First-principles data

| compound | symmetry | theory | remark | result |
|---|---|---|---|---|
| Co6Al5Si | Cmmm | HSE06 | doubtful | cell volume (Z = 2) 269.1 Å³ |
| Ca3Ag8 | C2/m, #12 | r2SCAN | - | cell volume (Z = 2) 487.1 Å³ |
| CsRb2CoO4(O2) | Ibam, #72 | r2SCAN+U | - | cell volume (40 atoms) 790.0 Å³ |
| CdSn2O2I2 | C2/m, #12 | vdW-DF3-opt2 | - | cell volume (Z = 2) 347.6 Å³; volume per atom 24.83 Å³ |
| PbTi2SnO6 | Fm-3m | SevenNet-l3i5 (machine-learned potential) | - | cell volume 497.6 Å³; number of formula units Z 4 |
| GaAlBi2 | Pmm2, #25 | PET-OMat-S (machine-learned potential) | - | cell volume (12 atoms) 405.1 Å³ |
| VNbO4 | C2/c, #15 | PBEsol | - | cell volume (Z = 4) 234.4 Å³ |
| Y3Pd8Sb4 | Fm-3m | r2SCAN | - | cell volume (120 atoms) 2296 Å³; volume per atom 19.13 Å³ |
| NbVO5 | Cm, #8 | PBE | - | cell volume (14 atoms) 188.3 Å³ |
| zinc-blende BP | - | CHGNet 0.3.0 (machine-learned potential) | - | cell volume 93.63 Å³; number of atoms in the cell 8 |
| AlPb3 | Pm-3m, #221 | EAM (force field) | - | cell volume 109.5 Å³; number of atoms in the cell 4 |
| Hf2ZrSnN | Cmcm, #63 | r2SCAN | - | cell volume (Z = 4) 355.4 Å³ |
| AcInSe2 | R-3m, #166 | r2SCAN | - | cell volume (hexagonal axes, 12 atoms) 411.0 Å³; volume per atom 34.25 Å³ |
| LaPbO2Br | I4mm | PBEsol | - | cell volume (10 atoms) 213.4 Å³; volume per atom 21.34 Å³ |
| LuSF | P4/nmm, #129 | r2SCAN | - | cell volume 91.92 Å³; number of atoms in the cell 6 |
| K2TeBrF6 | Fm-3m, #225 | LDA | - | cell volume 853.2 Å³; number of formula units Z 4 |